{"formula": "PrMgPO", "sg": "R-3m", "xc": "MACE-MPA-0 (machine-learned potential)", "volume of the conventional unit cell (hexagonal axes) [Å³]": 464.8, "number of atoms in the cell": 24}
{"formula": "ZrP2O6F2", "sg": "P-3m1", "xc": "rev-vdW-DF2", "volume of the conventional unit cell [Å³]": 151.7, "number of atoms in the cell": 11, "volume per atom [Å³]": 13.79}
{"formula": "ReFe4Co4Ni", "sg": "P4mm", "xc": "SevenNet-l3i5 (machine-learned potential)", "remark": "doubtful: it relaxed to a cell whose proportions differ from the given one's by over 8%", "volume of the conventional unit cell [Å³]": 112.8, "number of atoms in the cell": 10, "volume per atom [Å³]": 11.28}
{"formula": "Re6Fe6AlGa3", "sg": "Fmm2", "xc": "r2SCAN meta-GGA", "volume of the conventional unit cell (64 atoms) [Å³]": 864.5}
{"formula": "Ta4TiN5", "sg": "P-6m2", "xc": "DFT (PBEsol)", "volume of the conventional unit cell (Z = 1) [Å³]": 104.5}
{"formula": "L10 MnPd", "sg": "P4/mmm", "xc": "r2SCAN meta-GGA", "volume of the conventional unit cell (Z = 1) [Å³]": 29.38}
{"formula": "CuSnO2", "sg": "P4mm", "xc": "rev-vdW-DF2", "volume of the conventional unit cell [Å³]": 64.31, "number of atoms in the cell": 4, "volume per atom [Å³]": 16.08}
{"formula": "1T-TiS2", "sg": "P-3m1", "xc": "vdW-DF3-opt2", "volume of the conventional unit cell (3 atoms) [Å³]": 55.71}
{"formula": "Ag2ZnMnO4", "sg": "P2/c", "xc": "r2SCAN+U", "volume of the conventional unit cell [Å³]": 192.3, "number of atoms in the cell": 16}
{"formula": "AuAsSe", "sg": "P1", "xc": "r2SCAN meta-GGA", "volume of the conventional unit cell (Z = 2) [Å³]": 135.9, "volume per atom [Å³]": 22.65}
{"formula": "2H-Si0.5Ge0.5", "xc": "MACE-MPA-0 (machine-learned potential)", "volume of the conventional unit cell [Å³]": 87.49, "number of atoms in the cell": 4}
{"formula": "TlGaSeTe", "sg": "P-6m2", "xc": "DFT-LDA", "volume of the conventional unit cell (8 atoms) [Å³]": 234.6}
{"formula": "diamond cubic Si", "sg": "Fd-3m", "xc": "DFT-LDA", "volume of the conventional unit cell (8 atoms) [Å³]": 156.6}
{"formula": "Zr6Rh2Au", "sg": "I4/mcm", "xc": "r2SCAN meta-GGA", "volume of the conventional unit cell [Å³]": 726.8, "number of formula units Z": 4}
{"formula": "tin", "sg": "Immm", "xc": "rVV10", "volume of the conventional unit cell (2 atoms) [Å³]": 57.87}
{"formula": "SnNb2O6", "sg": "C2/c", "xc": "r2SCAN+rVV10", "volume of the conventional unit cell [Å³]": 462.6, "number of atoms in the cell": 36}
{"formula": "Pt3Rh", "sg": "Pm-3m", "xc": "DFT (PBEsol)", "volume of the conventional unit cell [Å³]": 58.58, "number of atoms in the cell": 4, "volume per atom [Å³]": 14.65}
{"formula": "TaNi5Be2", "sg": "P4/nmm", "xc": "r2SCAN meta-GGA", "volume of the conventional unit cell (Z = 2) [Å³]": 165.4}
{"formula": "Si(OH)4", "sg": "I-4", "xc": "r2SCAN+rVV10", "volume of the conventional unit cell [Å³]": 176.2, "number of formula units Z": 2}
{"formula": "Y5SnTe4", "sg": "I4/m", "xc": "r2SCAN+rVV10", "volume of the conventional unit cell (Z = 2) [Å³]": 584.6, "volume per atom [Å³]": 29.23}
{"formula": "Cu2GaAlO2(AsO4)2", "sg": "P21", "xc": "r2SCAN+U", "volume of the conventional unit cell [Å³]": 422.1, "number of formula units Z": 2}
{"formula": "Ta3NbW2Cu2", "sg": "Pmm2", "xc": "MACE-MPA-0 (machine-learned potential)", "volume of the conventional unit cell [Å³]": 129.5, "number of formula units Z": 1}
{"formula": "indium(I) iodide", "sg": "Cmcm", "xc": "optB86b-vdW", "volume of the conventional unit cell (Z = 4) [Å³]": 291.9, "volume per atom [Å³]": 36.49}
{"formula": "FeCdSn5", "sg": "Ama2", "xc": "optPBE-vdW", "volume of the conventional unit cell [Å³]": 701.7, "number of atoms in the cell": 28}